When ScZrTi [P-3m1] is calculated with r2SCAN, the total spin moment is 0.67 μB/formula unit.

We ran r²SCAN+rVV10 on trigonal LaThBr [P-3m1] (remark: the magnetic order is undecided) and found that its total spin moment per formula unit is 0.8 μB.

We ran PBEsol on trigonal Co3PtNi2 [P3m1] (remark: another spin order may be lower) and found that its net moment is 6.76 μB/formula unit.

We ran r2SCAN on orthorhombic SrLaCuSe3 [Pnma] and found that its net moment is 0.00 μB/formula unit.

When tetragonal Fe4NiAl8 [I-42m] is calculated with r2SCAN, the total spin moment is 0.00 μB/formula unit.

We ran r²SCAN+rVV10 on cubic BeAl2S4 [Fd-3m] and found that its net magnetic moment per formula unit is 0.00 μB.

When orthorhombic Ti3GaC [Cmcm] is calculated with r2SCAN, the net moment is 0.00 μB/formula unit.

We ran r2SCAN on trigonal Ga3B19N16 [P-3m1] and found that its magnetic moment is 0.00 μB per formula unit.

We ran r2SCAN on α-quartz-type GaAsO4 and found that its magnetic moment is 0.00 μB/formula unit.

We ran optB86b-vdW on monoclinic AgGaP2S6 [C2] and found that its net magnetic moment is 0.00 μB/formula unit.

When monoclinic CuMg4O5 [C2] is calculated with r²SCAN+U, the net magnetic moment per formula unit is 0.00 μB.

We ran r2SCAN on orthorhombic BaGa2GeTe5 [Ima2] and found that its total magnetic moment per formula unit is 0.00 μB.

We ran r2SCAN on orthorhombic Sr3Au8Sn3 [Immm] and found that its magnetic moment is 0.00 μB/formula unit.

When cubic MnPtCoSn [F-43m] is calculated with TPSS, the total magnetic moment is 5.77 μB per formula unit.

We ran r2SCAN on Sc3Hf2TaCo6 [Cmmm] (remark: another spin order may be lower) and found that its net magnetic moment is 4.23 μB/formula unit.

When Li4MgGe [P6/mmm] is calculated with r2SCAN, the magnetic moment is 0.00 μB per formula unit.

We ran PBEsol on B2 AuGd (remark: other calculations of this phase find no net moment) and found that its total magnetic moment per formula unit is 7.11 μB.

We ran r2SCAN on monoclinic MnFePd3 [C2/m] and found that its magnetic moment per formula unit is 0.00 μB.

We ran r2SCAN on orthorhombic V2O5 [Fdd2] and found that its total magnetic moment per formula unit is 0.00 μB.

When tetragonal CdIn2Se4 [P-42m] is calculated with r²SCAN+rVV10, the net moment per formula unit is 0.00 μB.

When monoclinic K2BiHgO4 [C2] is calculated with r2SCAN, the magnetic moment is 0.00 μB per formula unit.

When tetragonal LuFeNSe [P4/mmm] is calculated with PBEsol+SOC (remark: not the ground state), the net magnetic moment is 3.25 μB/formula unit.

When I-Cu2WS4 [I-42m] is calculated with r2SCAN, the magnetic moment is 0.00 μB per formula unit.

When hexagonal FeTe2 [P63/mmc] is calculated with r2SCAN (remark: another spin order may be lower), the magnetic moment is 2.16 μB/formula unit.